Calculated properties

krypton (Kr) (Fm-3m, cubic); vdW-DF3-opt2; cell volume (4 atoms) 175.8 Å³; volume per atom 43.94 Å³
yttrium nickel germanide (Y2Ni3Ge4) (Cmce, orthorhombic); PBE; unit-cell volume 586.4 Å³; number of formula units Z 4
Y5Ir2Sb (I4/mcm); r2SCAN; unit-cell volume 811.5 Å³; number of atoms in the cell 32; volume per atom 25.36 Å³
PtGaGe (F-43m); PBEsol; cell volume (Z = 4) 210.8 Å³